Calculated properties

Th₂Se₂S in R3̄m by rev-vdW-DF2 => magnetic moment per formula unit 0.00 μB